Crystal, Space group, Functional, Result
tetragonal Zr₂Zn, "I4/mmm, no. 139", PET-OMAD-S (machine-learned potential), unit cell volume 118.0 Å³; number of atoms in the cell 6
Hf2WO7, P21/c, r²SCAN+rVV10, unit cell volume (40 atoms) 470.8 Å³
rhombohedral Mg₂MnNi₃, "R3̄m, no. 166", DFT-r2SCAN, "unit cell volume (hexagonal axes, 18 atoms) 246.2 Å³"
orthorhombic PbAl₂TiO₆, "Imm2, no. 44", MACE-MPA-0+D3(BJ) (machine-learned potential), unit cell volume 207.5 Å³; number of atoms in the cell 20
hexagonal AlZrO₂N, "P6₃/mmc, no. 194", DFT-HSE06, unit cell volume 138.2 Å³; number of atoms in the cell 10
tetragonal TaPd₆Sn, "P4/mmm, no. 123", HISS, unit cell volume 123.7 Å³; number of atoms in the cell 8
SrGd2NiO5, Immm, PET-OMat-S (machine-learned potential), unit cell volume 251.3 Å³; number of formula units Z 2
orthorhombic TaW₃, "Cmmm, no. 65", DFT (LDA), unit cell volume (8 atoms) 125.7 Å³
monoclinic BaTeSe₂, "Pm, no. 6", DFT-r2SCAN, unit cell volume 128.6 Å³; number of formula units Z 1; volume per atom 32.16 Å³
BaSr2Cl6, P-6, PBE+D4, unit cell volume (9 atoms) 242.1 Å³
trigonal YPd₂CuGa₂, "P3̄m1, no. 164", optB88-vdW, unit cell volume (6 atoms) 103.7 Å³
rhombohedral InAlO₃, "R3c, no. 161", DFT-PBEsol, unit cell volume (hexagonal axes) 306.4 Å³; number of formula units Z 6
trigonal TiTa₃Nb₂C₆, "P3m1, no. 156", AM05, unit cell volume (Z = 1) 129.1 Å³; volume per atom 10.76 Å³
hexagonal Ni2In, P63/mmc, PET-OMat-S (machine-learned potential), unit cell volume 84.05 Å³; number of atoms in the cell 6
Li2CuAs, P63/mmc, DFT-r2SCAN, unit cell volume (Z = 2) 118.4 Å³; volume per atom 14.80 Å³
tetragonal CaSiAs₂, "I4̄2d, no. 122", DFT-r2SCAN, unit cell volume 386.4 Å³; number of formula units Z 4
hexagonal KSnP, "P6₃mc, no. 186", PET-OMAD-S (machine-learned potential), unit cell volume 172.4 Å³; number of atoms in the cell 6; volume per atom 28.73 Å³
orthorhombic barium orthoplumbate, "Pbam, no. 55", r²SCAN+rVV10, unit cell volume 246.8 Å³; number of formula units Z 2
trigonal Sc₂Ge₂Se₅, "P3̄m1, no. 164", rVV10, unit cell volume 219.4 Å³; number of formula units Z 1
Hf2Ti2Nb7Co, P4/mmm, DFT-r2SCAN, unit cell volume (Z = 1) 213.7 Å³; volume per atom 17.81 Å³
RbTlIn2I3Cl, Pm, PET-MAD-S 1.6 (machine-learned potential), unit cell volume 340.2 Å³; number of formula units Z 1
monoclinic Ni₂Co₃RuSi₄, "P2/m, no. 10", DFT-PBEsol, unit cell volume (Z = 1) 118.3 Å³
Ca4BiSe2I, I4/mmm, HISS+SOC, unit cell volume (Z = 2) 486.2 Å³
ferroelectric orthorhombic zirconium dioxide, -, DFT-PBEsol, unit cell volume (Z = 4) 134.9 Å³